Calculated properties

Task: estimate the r2SCAN meta-GGA result for MgScNO [Pmma].
Answer: formation enthalpy -2.42 eV atom⁻¹

Task: estimate the PET-OMat-S (machine-learned potential) result for SnY4S7 [P-3m1] (remark: doubtful: it includes the strain energy of another functional's geometry).
Answer: formation enthalpy -1.75 eV atom⁻¹

Task: estimate the r2SCAN meta-GGA result for HfTa6Sn6 [P6/mmm].
Answer: formation enthalpy -0.11 eV atom⁻¹

Q: What does DFT (PBEsol) give for Cd5HgTe6 [P31m]?
A: The formation enthalpy is -0.34 eV atom⁻¹.